crystal, symmetry, theory, remark, result
NbPtS₂TeSe, P1, rev-vdW-DF2, doubtful: it relaxed to a cell whose proportions differ from the given one's by over 8%, unit-cell volume (12 atoms) 259.3 Å³
SrMg₂CoH₈, P3̄m1, r2SCAN, -, unit-cell volume 113.2 Å³; number of formula units Z 1
La₂Pd₆Si, Fm3̄m, r2SCAN, -, unit-cell volume 678.6 Å³; number of atoms in the cell 36
In₂S₃ (indium sulfide), Pbcn, r2SCAN, -, unit-cell volume 432.2 Å³; number of formula units Z 4
Tb₄GaSbS₉, Aea2, PBEsol, -, unit-cell volume (Z = 8) 2551 Å³; volume per atom 21.26 Å³
ordered BaGa₀.₅Al₀.₅, R3m, r2SCAN, -, unit-cell volume (hexagonal axes) 487.5 Å³; number of atoms in the cell 12; volume per atom 40.63 Å³
Cs₂Ca₂AsP, P4mm, r2SCAN, -, unit-cell volume (6 atoms) 216.8 Å³
LaCuSnS3, P21/m, vdW-DF-cx, -, unit-cell volume 272.2 Å³; number of formula units Z 2
CaMgSi (calcium magnesium silicide), Pnma, r2SCAN, -, unit-cell volume 273.6 Å³; number of formula units Z 4
Cd₄SSeTe₂, R3m, PBEsol, -, unit-cell volume (hexagonal axes) 725.2 Å³; number of formula units Z 3
Ba₂BiTaO₆, Amm2, r2SCAN+rVV10, -, unit-cell volume 331.8 Å³; number of atoms in the cell 20
InGa₂Al₃P₆, P4̄m2, r2SCAN, -, unit-cell volume 254.4 Å³; number of formula units Z 1
Hg₂Ca₂AsSb, P4mm, PBE, -, unit-cell volume 191.2 Å³; number of formula units Z 1
Cs₄Te₃Se, P2/m, r2SCAN+rVV10, -, unit-cell volume 676.2 Å³; number of formula units Z 2
LiMoCl6, R-3, vdW-DF, -, unit-cell volume (hexagonal axes) 565.2 Å³; number of atoms in the cell 24; volume per atom 23.55 Å³
Fr₂Ga₂Bi₂O, C2/m, r2SCAN+D3(BJ)-ATM, -, unit-cell volume 460.9 Å³; number of atoms in the cell 14
KSb2Cl7, Ima2, r2SCAN+rVV10, -, unit-cell volume (Z = 4) 1244 Å³
Pd₂Pb₃, P6₃/mmc, HSE06, -, unit-cell volume 239.8 Å³; number of formula units Z 2
Lu₂Se₃ (lutetium(III) selenide), R3̄c, HSE06, -, unit-cell volume (hexagonal axes) 821.1 Å³; number of atoms in the cell 30; volume per atom 27.37 Å³
Si₄GeC₃, P4̄3m, PBE, -, unit-cell volume 102.8 Å³; number of formula units Z 1; volume per atom 12.85 Å³
Hf₅CuSb₃, P6₃/mcm, r2SCAN+rVV10, -, unit-cell volume (18 atoms) 356.9 Å³; volume per atom 19.83 Å³
TlF (thallium fluoride), Cmcm, r2SCAN+rVV10, -, unit-cell volume (Z = 4) 200.9 Å³
Hf₄CN₃, Cmmm, vdW-DF3-opt2, -, unit-cell volume 187.3 Å³; number of formula units Z 2; volume per atom 11.70 Å³
YSc₂Rh₃, P4/mmm, r2SCAN, -, unit-cell volume 105.8 Å³; number of formula units Z 1